First-principles data

Fe5Zn (Cmmm) by PBEsol => net moment 11.10 μB/formula unit
Nb1 Te1 (P-6m2, no. 187) by r2SCAN+rVV10 => net moment 0.00 μB/formula unit
CdGaSb3 (Pna21) by r2SCANh => net moment 0.00 μB/formula unit
Ca3 Co1 N3 (P6<sub>3</sub>/m, no. 176) by r2SCAN (remark: the magnetic order is undecided) => net moment 0.00 μB/formula unit
B1 Br1 N2 Sr2 (R-3m, no. 166) by r2SCAN => net moment 0.00 μB/formula unit
Co2Ga2Se5 (P-3m1) by r2SCAN+rVV10 (remark: another spin order may be lower) => net moment 2.00 μB/formula unit
Pt3 Te2 (R32, no. 155) by r2SCAN => net moment 0.00 μB/formula unit
stannite Cu<sub>2</sub>CdSnS<sub>4</sub> (I-42m, no. 121) by r2SCAN+rVV10 => net moment 0.00 μB/formula unit
MoBr4 (P2/c) by r2SCAN+rVV10 (remark: the magnetic order is undecided) => net moment 2.0 μB/formula unit
Sb1 Sc1 Te3 (R3m, no. 160) by HSE06+D3 => net moment 0.00 μB/formula unit
Mn1 O8 Sn2 Ti1 (Immm, no. 71) by HSE03 (remark: another spin order may be lower) => net moment 3.0 μB/formula unit
Be1 Fe2 W1 (Fm-3m, no. 225) by PBE => net moment 0.00 μB/formula unit
Li3 Nb6 O11 (P-3m1, no. 164) by r2SCAN (remark: the magnetic order is undecided) => net moment 3.0 μB/formula unit
Ba1 Be1 S6 Sn2 (P1, no. 1) by r2SCAN+rVV10 => net moment 0.00 μB/formula unit
Cu1 Li1 S4 (P2/m, no. 10) by r2SCAN => net moment 0.00 μB/formula unit
MnAu2 (I4/mmm) by LDA => net moment 3.80 μB/formula unit
Ba3 O5 Zr1 (P4/nmm, no. 129) by r2SCAN => net moment 0.00 μB/formula unit
Fe6NbPb4O16 (C2) by PBE+U (remark: another spin order may be lower) => net moment 0.84 μB/formula unit
Br3 I1 Mo1 (P2/m, no. 10) by r2SCAN+rVV10 => net moment 0.00 μB/formula unit
Cu1 Ru2 Si1 (Fm-3m, no. 225) by r2SCAN => net moment 0.00 μB/formula unit
Cu1 O4 Tl1 Y2 (R-3m, no. 166) by r2SCAN => net moment 0.00 μB/formula unit
O8 Ta1 Ti1 V2 (Cm, no. 8) by r2SCAN (remark: another spin order may be lower) => net moment 3.0 μB/formula unit
C<sub>6</sub>H<sub>4</sub>Cl<sub>2</sub>N<sub>2</sub>NiS (Pmma, no. 51) by r2SCAN+rVV10 => net moment 0.00 μB/formula unit
Cr1 Nb5 O4 W1 (P4/mmm, no. 123) by r2SCAN => net moment 0.00 μB/formula unit
Se1 Si1 Y2 (I4<sub>1</sub>/amd, no. 141) by r2SCAN+rVV10 => net moment 0.00 μB/formula unit
GdSbO4 (P2/c) by HSE06 (remark: another spin order may be lower) => net moment 7.00 μB/formula unit
Ga4 Mn3 Pd1 Y2 (P-4m2, no. 115) by HSE12 (remark: another spin order may be lower) => net moment 12.67 μB/formula unit
Ag1 C2 O2 (C2/m, no. 12) by r2SCAN+rVV10 => net moment 0.00 μB/formula unit
Ce2 O2 Te1 (P-3m1, no. 164) by HSE06 (remark: another spin order may be lower) => net moment 2.0 μB/formula unit
Ba2 O6 Pb1 Ti1 (Fm-3m, no. 225) by r2SCAN => net moment 0.00 μB/formula unit
Nd1 O8 Ta2 Y1 (P2, no. 3) by PBEsol (remark: another spin order may be lower) => net moment 3.0 μB/formula unit
Cl4 Cu1 Hg1 (P-4m2, no. 115) by PBEsol+D3(BJ) (remark: another spin order may be lower) => net moment 0.93 μB/formula unit